Computed values

| Crystal | Space group | Theory | Remark | Net moment per formula unit [μB] |
|---|---|---|---|---|
| tetragonal Al2S3 | - | HSE06 | - | 0.00 |
| Ba4AgInO | Cmcm | r2SCAN | - | 0.23 |
| cubic ThFe4As12 | Im-3 | r2SCAN | - | 0.00 |
| cubic ThIr | Pm-3m | PBE | - | 0.00 |
| triclinic Ga5BiP4 | P1 | r2SCAN+rVV10 | - | 0.00 |
| Mg3Ga | P63/mmc | r2SCAN | - | 0.00 |
| KInO2 | I-42d | r2SCAN | - | 0.00 |
| tetragonal Mo2N | - | PBE | - | 0.00 |
| Co3Cl5Br | Cm | PBEsol | another spin order may be lower | 9.0 |
| cubic CsGaO2 | Fd-3m | HSE06 | - | 0.00 |
| rock salt CdO | - | r2SCAN | - | 0.00 |
| TaMn4Zn | F-43m | r2SCAN | - | 0.00 |